Task: estimate the r2SCAN+rVV10 result for Li3Pa2PuTe6 (space group C2/m, monoclinic).
Answer: energy above hull 31 meV/atom, cohesive energy 4.24 eV/atom and density 7.17 g/cm³

Task: estimate the r²SCAN result for KAlWO5 (space group C2/c).
Answer: energy above hull 79 meV/atom, cohesive energy 5.93 eV/atom, density 5.19 g/cm³ and formation energy with spin-orbit coupling -2.595 eV/atom

Task: estimate the r2SCAN+rVV10 result for C20H14CuN10O14S4 (space group P-1, triclinic).
Answer: energy above hull 548 meV/atom, cohesive energy 4.71 eV/atom and density 1.90 g/cm³

Task: estimate the r2SCAN+rVV10 result for C5H11N3S (space group P21/c, monoclinic).
Answer: energy above hull 135 meV/atom, cohesive energy 4.23 eV/atom and density 1.40 g/cm³

Q: What does r2SCAN+rVV10 give for C3H8INO2 (space group P21/c)?
A: The energy above hull is 115 meV/atom, the cohesive energy is 4.10 eV/atom, the density is 2.10 g/cm³ and the formation energy with spin-orbit coupling is -0.510 eV/atom.

Q: What does r2SCAN+U+rVV10 give for Na6CoBr6Cl2 (space group R-3m)?
A: The energy above hull is 18 meV/atom and the density is 3.27 g/cm³.

Task: estimate the r²SCAN result for Ba2(BO3)I (space group P-3m1, trigonal).
Answer: energy above hull 0.0 meV/atom, cohesive energy 5.72 eV/atom, density 4.78 g/cm³ and formation energy with spin-orbit coupling -2.854 eV/atom

Task: estimate the r2SCAN+U+rVV10 result for K2VCl4F2 (space group C2/m).
Answer: energy above hull 0.0 meV/atom and density 2.57 g/cm³

Task: estimate the r²SCAN result for wolframite-type scandium tantalate.
Answer: energy above hull 0.0 meV/atom, cohesive energy 7.37 eV/atom, density 6.89 g/cm³ and formation energy with spin-orbit coupling -3.479 eV/atom

Q: What does r2SCAN+rVV10 give for CrO3 (space group Ama2)?
A: The energy above hull is 43 meV/atom, the cohesive energy is 4.73 eV/atom and the density is 3.02 g/cm³.
In experiments on it, the cohesive energy is 1733.6 kJ/mol (standard enthalpy of atomisation at 298 K) and the density is 2.81 g/cm³ (orthorhombic).

Q: What does r2SCAN+U give for RbTl2V3F12 (space group R-3m)?
A: The energy above hull is 8 meV/atom, the density is 4.98 g/cm³ and the formation energy with spin-orbit coupling is -2.927 eV/atom.

Task: estimate the r2SCAN+rVV10 result for RbBaSb (space group P63/mmc, hexagonal).
Answer: energy above hull 0.0 meV/atom, cohesive energy 2.97 eV/atom, density 4.82 g/cm³ and formation energy with spin-orbit coupling -1.019 eV/atom